First-principles data

DFT (r2SCAN) predicts that a-Al₂O₃ with a Pb₃Pt metal gate (remark: a learned potential made the glass; this method failed a lab check: effective work function on HfO₂) has a WF_eff of 4.061 eV.

DFT (r2SCAN) predicts that ZrTaNb (I4mm) has a lightness (L*) of 79, an a* of 3, a b* (CIELAB color) of 7 and a C* of 8.

hybrid DFT (HSE06) gives HfZrSnC (P-6m2) a D(E) averaged from about 0.2 eV below to about 0.2 eV above EF of 0.293 states/eV per atom.

DFT (r2SCAN) gives Zn₃W₂Y₄C₃ (#15) a 4d-projected local density of states at the Fermi level per eV per yttrium atom of 0.58, a 5d-projected local density of states at the Fermi level per eV per tungsten atom of 0.70, a 3d-projected local density of states at the Fermi level per eV per zinc atom of 0.011 and a 2p-projected local density of states at the Fermi level per eV per carbon atom of 0.20.

r2SCAN+rVV10 gives Ag2MnAlTe4 (I-4) a bulk modulus B of 47 GPa.

r2SCAN+rVV10 predicts that the monoclinic HfZrO₄(001)/Cu(100) interface (remark: an idealized interface; this method failed its lab check) has an inverse interface capacitance (electronic and ionic response) of 0.9 m²/F and an additional equivalent oxide thickness (EOT) including ionic relaxation of 0.3 angstrom.

hybrid DFT (HSE06) predicts that ZnAuSb (#216) has a computed band gap of 0.00 eV.

r2SCAN+U gives V₂Cd₂CuO₈ (#2) an energy above the convex hull of 17 meV/atom and a volumetric mass density of 5.06 g/cc.

DFT (PBEsol) predicts that CoWTaTi (#216) has a ΔEf of -0.15 eV atom⁻¹.

DFT (r2SCAN) gives SnIn₅La₆ (#65) a stiffness coefficient c44 of 32.2 GPa, a stiffness coefficient c55 of 33.1 GPa and a stiffness coefficient c66 of 3.4 GPa.

r2SCAN + spin-orbit coupling predicts that Mn3Ni9Ga4 (Pm-3m) has a total spin magnetisation (μ₀M_spin) of 0.95 T.

DFT (r2SCAN) predicts that MgS2O7 (P-1) has an energy separation between the two highest valence bands of 0.06 eV.

hybrid DFT (HSE06) predicts that VInCd₂As₄ (#82) (-0.75% (001) biaxial strain) has a computed band gap of 0.40 eV.

DFT (r2SCAN) gives LiY(BH₄)₄ (lithium yttrium borohydride) (#111) (remark: signs depend on the cell's orientation) a SHG coefficient d14 of 1.34 pm/V.

PET-OMat-S (machine-learned potential) gives ZrAl3-type Pd3In (I4/mmm) (+1% uniaxial strain along [001]) an average volume per atom of 16.5 Å^3/atom.

HSEsol gives Pb₃BeS₂Te₂ (#160) a computed Eg (direct) of 1.182 eV and a reciprocal of the direction-averaged inverse hole effective mass of 0.561 m0.

r2SCAN+rVV10 gives CdBaAsF (#129) a magnetization M of 0.00 μB per atom.

r2SCAN, for the best-conducting or the mean polarisation gives Ga₄Co₅Fe (#123) (remark: above a zero of ε1 at 1.05 eV that is too damped to count) an energy of the lowest-lying plasmon mode for the most conducting or the mean polarization of 18.01 eV.

DFT (r2SCAN) gives Zr2Pd5Pt5 (C2/m) a reflectivity (450 nm) of 57 %, a reflectivity (550 nm) of 58 %, a reflectivity (633 nm) of 58 % and a reflectivity (650 nm) of 58 %.

HSE06 + spin-orbit coupling predicts that the AlAs/AlAs₀.₈₇₅Sb₀.₁₂₅ heterojunction, coherently strained to (001)-oriented AlAs has a conduction band lineup (AlAs₀.₈₇₅Sb₀.₁₂₅ measured from AlAs) of -0.0481 eV, a valence band lineup (AlAs measured from AlAs₀.₈₇₅Sb₀.₁₂₅) of -0.298 eV, a computed Eg(AlAs) of 1.99 eV and a computed Eg(AlAs₀.₈₇₅Sb₀.₁₂₅) of 1.65 eV.

BLYP predicts that In₈La₃Ca (#160) has a D(E) averaged from about 0.4 eV below to about 0.4 eV above EF of 0.646 states/eV per atom.

r2SCAN + spin-orbit coupling predicts that electrons in zinc-blende GaN (F-43m) has a Seebeck coefficient S at T = 600 K and doping concentration 1e+18 cm⁻³ of -363 μV K⁻¹, a Seebeck coefficient S at T = 600 K and doping concentration 1e+19 cm⁻³ of -178 μV K⁻¹ and a Seebeck coefficient S at T = 600 K and doping concentration 1e+20 cm⁻³ of -56 μV K⁻¹.

DFT (r2SCAN) predicts that LiSr2(CN2)I3 (Fd-3m) (at 300 K) has a lattice thermal conductivity κL of 0.71 W/m-K, a κ_lat without phonon-isotope scattering of 0.71 W/m-K, a lattice thermal conductivity κL for 100 nm grains of 0.64 W/m-K, a lattice contribution to the thermal diffusivity of 0.50 mm²/s, a constant-volume heat capacity of 1.41 MJ/(m³ K) and a specific-heat-weighted anharmonic phonon linewidth in percent of frequency of 7.2.

DFT (r2SCAN) predicts that Al₂Ag₄Y (#139) has a width of the hyperbolic region of 0.00 eV and a ⟨ε2^inter⟩ (800–2500 nm) of 35.